SevenNet-0 (machine-learned potential) predicts that tetragonal CoRu₃V₄ (space group P4/mmm) has a C44 of 42.73 GPa, a Poisson's ratio from the Hill-averaged bulk and shear moduli of 0.413, a longitudinal wave speed cL in a polycrystal of 5.454 km s⁻¹, a transverse acoustic velocity vT in polycrystalline form of 2.099 km s⁻¹ and an elastic Debye temperature θD of 299.6 K. r2SCAN meta-GGA gives orthorhombic NiPS (space group Pca2₁) an average Bader volume of Ni of 10.3 Å3, an average Bader volume of P of 15.0 Å3 and an average Bader volume of S of 17.4 Å3. r2SCAN meta-GGA predicts that orthorhombic AgBa₂F₆ (space group Cmce) has a closest Ag–F contact distance of 2.07 Å and a closest Ba–F contact distance of 2.61 Å. DFT (PBEsol) gives rhombohedral Al₂In₃P₃Sb₂ (space group R3m) (under +1.5% shear between [112̄0] and [0001]) a ΔE vs. the undeformed cell of 0.467 meV atom⁻¹ and a tangential stress of 0.374 GPa. r²SCAN+rVV10 predicts that the (110) surface plane of orthorhombic Nb₂H (space group C222) has a surface energy per unit area of 2.49 J/m^2. DFT-LDA predicts that Si2CGe (space group Cm) has a density of states within about 0.4 eV of the Fermi energy of 0.116 states/eV per atom. r²SCAN+rVV10 with HSE06 band edges gives Ge on As's site in InAsS3 (space group Cmc21) a transition level (+1/-1) above Ev of 0.64 eV and a transition level (+1/-1) below Ec of 0.85 eV. HSE06 hybrid DFT gives a substitutional carbon impurity at the oxygen site next to a substitutional lithium impurity at the gallium site in monoclinic gallia a total spin moment for q = +2 of 0 μ_B. HSE06 hybrid DFT gives cubic GaAlMn₆N₂ (space group Fm3̄m) a density of states within about 0.2 eV of the Fermi energy of 0.381 states/eV per atom, a degree of spin polarisation around EF of -21.65 % and a maximum spin magnetic moment on a single atom of 3.843 μ_B. r2SCAN meta-GGA gives Rb2LiPO4 (space group Cmc21) (at 300 K) a median group speed of heat-carrying modes in the direction of best heat conduction of 1.8 km s⁻¹ and a τ_median of heat carriers along the axis of largest κ of 3.4 ps. r2SCAN meta-GGA predicts that tetragonal calcium hexafluoroarsenate (space group I4̄2d) has an electron effective mass mn* (density of states) of 1.1 m_e, an effective density of states in the conduction band at 300 K of 3e+19 per cm³, an energy of the next conduction band above the lowest one of 0.50 eV, a hole DOS mass mdh of 46 m_e, an effective density of states for holes at T = 300 K of 7.8e+21 per cm³ and an energy offset between the first and second valence bands of 0.00 eV. r2SCAN meta-GGA gives orthorhombic InAgBa₄O (space group Cmcm) an EFG Vzz (O) of 2.48 ×10²¹ V/m² and an asymmetry parameter η of the O EFG tensor of 0.15.